{"formula": "monoclinic HfO2", "sg": "P21/c", "case": "F on O's site next to Nb on Hf's site", "xc": "PBE0", "binding energy (isolated defects minus complex) for (F_O–Nb_Hf)^+2 from F_O^+1 + Nb_Hf^+1 [eV]": -0.34, "binding energy (isolated defects minus complex) for (F_O–Nb_Hf)^+1 from F_O^+1 + Nb_Hf^0 [eV]": 0.02, "binding energy (isolated defects minus complex) for (F_O–Nb_Hf)^0 from F_O^+1 + Nb_Hf^-1 [eV]": 0.45}